Crystal  Symmetry  Functional  Remark  Result
La3EuZr4O14  #166  r2SCAN meta-GGA  -  volume of the conventional unit cell (hexagonal axes, 66 atoms) 935.2 Å³; volume per atom 14.17 Å³
tin (Sn)  #206  PET-OMAD-S (machine-learned potential)  -  cell volume V 501.1 Å³; number of atoms in the cell 16
MgAl2Te4  #82  r2SCAN meta-GGA  -  cell volume 460.7 Å³; number of atoms in the cell 14
Li3MgMnN3  #148  r2SCAN meta-GGA  -  unit cell volume (hexagonal axes) 471.4 Å³; number of atoms in the cell 48; volume per atom 9.820 Å³
CoSnAs2O6  I-42d  r2SCAN+U  -  unit cell volume (80 atoms) 1233 Å³
LuScSe2  #166  GGA-PBEsol  -  unit cell volume (hexagonal axes) 246.4 Å³; number of atoms in the cell 12
Zn4Cd4S4Se3Te  #6  PET-OMAD-S (machine-learned potential)  -  volume of the unit cell 385.8 Å³; number of formula units Z 1
LiC  #225  GGA-PBEsol  doubtful  unit cell volume 74.46 Å³; number of atoms in the cell 8